## AuNi5Zn6 [Pmmm]
LDA results
cell volume V (Z = 1): 139.9 Å³

## A15 IrNb3
LDA results
unit cell volume (8 atoms): 133.1 Å³
volume per atom: 16.64 Å³

## AuPdTa6 [P4/mmm]
PBEsol results
volume of the conventional unit cell: 274.8 Å³
number of atoms in the cell: 16

## Ga2Mg3Pd4 [P-3m1]
HSE12 results
unit cell volume (Z = 1): 139.8 Å³

## tetragonal AgInSe2
SevenNet-0 (machine-learned potential) results
conventional cell volume (16 atoms): 465.5 Å³
volume per atom: 29.10 Å³

## fluorite CaF2
PBEsol results
conventional cell volume: 158.5 Å³
number of atoms in the cell: 12

## CGaLu [P21/m]
PET-MAD-S 1.6 (machine-learned potential) results
unit cell volume: 89.01 Å³
number of formula units Z: 2

## Au4In3Sb3 [P3m1]
MACE-MPA-0 (machine-learned potential) results
unit cell volume (10 atoms): 251.0 Å³

## Ag3Sn5 [Cm]
HSE06 results
unit-cell volume: 385.8 Å³
number of formula units Z: 2

## Ge7Sn3 [Imm2]
GFN1-xTB (tight binding) results
cell volume: 527.0 Å³
number of atoms in the cell: 20

## AlOTi2 [P63/mmc]
r²SCAN+rVV10 results
unit cell volume: 101.8 Å³
number of formula units Z: 2

## Cu2GeMg [Cmcm]
r2SCAN results
conventional cell volume: 240.3 Å³
number of formula units Z: 4
volume per atom: 15.02 Å³

## CrF3 [R-3c]
PBE results
cell volume V (hexagonal axes): 301.7 Å³
number of formula units Z: 6

## Ga3AlAs3Bi [R3m]
PBEsol results
volume of the unit cell (hexagonal axes, Z = 3): 595.6 Å³

## ScZnGaO4 [R3m]
PBEsol results
volume of the conventional unit cell (hexagonal axes, Z = 3): 236.8 Å³

## InV2 [I4/mmm]
r2SCAN results
unit cell volume: 95.21 Å³
number of atoms in the cell: 6
volume per atom: 15.87 Å³

## CPbY3 [Pm-3m]
LDA results
cell volume (5 atoms): 111.4 Å³

## AgCu5 [Amm2]
EAM (force field) results
unit cell volume: 154.4 Å³
number of formula units Z: 2

## cubic NaO3Ta [Pm-3m]
PBE results
unit-cell volume: 63.06 Å³
number of formula units Z: 1
volume per atom: 12.61 Å³

## AuPSi [R3m]
PBE results
unit cell volume (hexagonal axes, 9 atoms): 186.2 Å³
volume per atom: 20.69 Å³

## NiAs-type AuSn
HSE06 results
unit cell volume (Z = 2): 92.05 Å³

## AuCa4Sb3 [P21/c]
r2SCAN results
volume of the conventional unit cell (16 atoms): 521.6 Å³

## CNNbTi [P-6m2]
r2SCAN results
unit cell volume (4 atoms): 48.94 Å³
volume per atom: 12.23 Å³

## AgF6HoRb2 [P4/mcc]
PBEsol results
cell volume: 372.3 Å³
number of formula units Z: 2